Compound  Space group  Case  Method  Result
SrCa2Te3  P-3m1  -  PBEsol  hole effective mass mh* harmonically averaged over directions 0.309 mₑ; polycrystalline shear modulus in the Voigt-Reuss-Hill approximation 24.15 GPa; modulus of elasticity (Hill average) 60.04 GPa; elastic tensor component C11 69.04 GPa; elastic tensor component C12 20.21 GPa
Fe3Ge  Pm-3m  -  r2SCAN  formation energy from the elements -0.1 eV atom⁻¹
W4Nb3Mo  Cm  +1.5% biaxial strain in the (001) plane  rev-vdW-DF2  density of states within about 0.2 eV of the Fermi energy 0.497 states/eV per atom
C32H30Ag2N4O8  P-1  -  r²SCAN+rVV10  calculated Eg (direct) 1.66 eV
Ag2CuAuF6  P-1  -  r2SCAN  energy above the hull (EAH) 68 meV per atom; atomization energy per atom 3.15 eV atom⁻¹; crystallographic density Dx 7.21 g/cm3; ΔEf with SOC -1.317 eV atom⁻¹
LiMgNiFeO4  I-4m2  -  r²SCAN+U  magnetic moment per atom 0.0 μ_B/atom
Cs2TlMgCl5  Immm  -  r²SCAN+rVV10  electric field gradient Vzz at Cs -8.79 ×10²¹ V/m²; quadrupole asymmetry parameter for cesium 0.10; Cs quadrupolar coupling constant CQ (absolute value) 0.729 MHz; highest pure quadrupole resonance frequency of cesium 0.156 MHz; electric field gradient Vzz at Tl 4.64 ×10²¹ V/m²; quadrupole asymmetry parameter for thallium 0.60
Zn3In2Ge3N8  Cmm2  -  r²SCAN+SOC  density of states within about 0.4 eV of the Fermi energy 0.071 states/eV per atom
Mn2UNpO8  Cmmm  -  r²SCAN+U  volume 13 Å³/atom
KFe3Cl12  R3c  -  r²SCAN+U+rVV10  electric field gradient Vzz at K 0.02 ×10²¹ V/m²; electric field gradient Vzz at Fe -2.09 ×10²¹ V/m²; quadrupole asymmetry parameter for iron 0.81
Ba3CdTa2O9  P-3m1  K on Ba's site, site 2d at 1/3 2/3 0.34, in the growth that favours it most  r²SCAN with HSE06 band edges  defect formation energy ΔHD,q (q = +1, EF = EV) 0.60 eV; defect formation energy ΔHD,q (q = -1, EF = EV) 2.12 eV
YNi2In  P63/mmc  -  r2SCAN  shear modulus μ 38.1 GPa; elastic modulus (E) 101 GPa; Poisson's ratio 0.32; crystallographic density Dx 7.57 g/cm3; bulk modulus 91.9 GPa; universal anisotropy index A^U 0.21